Simulation summary

We ran r2SCAN on BaSrGa4 [Immm] and found that its energy above the hull (EAH) is 9 meV per atom, its cohesive energy Ec is 3.11 eV atom⁻¹, its electronic DOS g(EF) is 0.42 per eV per atom, its bare Sommerfeld coefficient is 5.94 mJ/(mol K²) and its ρ is 5.10 g/cm3.
We ran r2SCAN+rVV10 on amorphous As26Te40Se34 (remark: a learned potential made the glass) and found that its phonon entropy at 300 K is 5.57 k_B per atom and its vibrational zero-point energy is 21.7 meV per atom.
We ran r2SCAN+U on MnZnF6 [P-31c, trigonal] and found that its heat capacity at 50 K and constant volume is 24.8 J/(mol K), its heat capacity at 100 K and constant volume is 70.4 J/(mol K), its heat capacity at 200 K and constant volume is 131.2 J/(mol K), its heat capacity at 298 K and constant volume is 160.8 J/(mol K), its heat capacity at 600 K and constant volume is 188.0 J/(mol K) and its heat capacity at 1000 K and constant volume is 195.2 J/(mol K).
When CuPtNiMn [F-43m, cubic] is calculated with r2SCAN, the energy above the hull (EAH) is 111 meV per atom, the cohesive energy Ec is 4.63 eV atom⁻¹, the electronic DOS g(EF) is 0.40 per eV per atom, the bare Sommerfeld coefficient is 3.76 mJ/(mol K²), the ρ is 11.91 g/cm3 and the energy of formation including the spin-orbit interaction is -0.259 eV atom⁻¹.
We ran r2SCAN on LaMgTl [P-62m] and found that its energy above the hull (EAH) is 0.0 meV per atom, its cohesive energy Ec is 3.06 eV atom⁻¹, its electronic DOS g(EF) is 0.08 per eV per atom, its bare Sommerfeld coefficient is 0.57 mJ/(mol K²), its ρ is 7.10 g/cm3 and its energy of formation including the spin-orbit interaction is -0.528 eV atom⁻¹.
We ran r2SCAN on amorphous Fe78B13Ta9 (remark: a learned potential made the glass) and found that its phonon entropy at 300 K is 3.34 k_B per atom and its vibrational zero-point energy is 43.6 meV per atom.
We ran r2SCAN on Ac4CeN5 [I4, tetragonal] and found that its energy above the hull (EAH) is 10 meV per atom, its cohesive energy Ec is 5.56 eV atom⁻¹, its electronic DOS g(EF) is 0.38 per eV per atom, its bare Sommerfeld coefficient is 8.9 mJ/(mol K²), its ρ is 9.10 g/cm3 and its energy of formation including the spin-orbit interaction is -1.364 eV atom⁻¹.
We ran r2SCAN on InCu4Tb [F-43m, cubic] and found that its energy above the hull (EAH) is 0.0 meV per atom, its electronic DOS g(EF) is 0.04 per eV per atom, its bare Sommerfeld coefficient is 0.48 mJ/(mol K²) and its ρ is 9.48 g/cm3.
When La2FeCrO6 [P21/c] is calculated with r2SCAN+U, the lattice vibrational entropy at 50 K is 13 J/(mol K), the lattice vibrational entropy at 100 K is 51 J/(mol K), the lattice vibrational entropy at 200 K is 137 J/(mol K), the lattice vibrational entropy at 298 K is 210 J/(mol K), the lattice vibrational entropy at 600 K is 364 J/(mol K) and the lattice vibrational entropy at 1000 K is 486 J/(mol K).
We ran r2SCAN on SnInBa2O6 [Fm-3m, cubic] and found that its energy above the hull (EAH) is 64 meV per atom, its cohesive energy Ec is 4.92 eV atom⁻¹, its electronic DOS g(EF) is 0.59 per eV per atom, its bare Sommerfeld coefficient is 14.0 mJ/(mol K²), its ρ is 6.80 g/cm3 and its energy of formation including the spin-orbit interaction is -2.240 eV atom⁻¹.
When Ca2Zn5Ge [Cmcm] is calculated with r2SCAN, the energy above the hull (EAH) is 38 meV per atom, the cohesive energy Ec is 2.29 eV atom⁻¹, the electronic DOS g(EF) is 0.52 per eV per atom, the bare Sommerfeld coefficient is 9.76 mJ/(mol K²) and the ρ is 5.18 g/cm3.
We ran PBEsol on In3As2P [I-4m2, tetragonal] and found that its minimum optical phonon frequency ω_min at the Γ point (imaginary modes negative) is 48.67 1/cm, its αV/3 (300 K) is 4.916 ppm/K, its Grüneisen parameter at 300 K is 0.609, its heat capacity at 300 K under constant pressure is 140.94 J/(mol K) and its S_298.15 is 221.34 J/(mol K).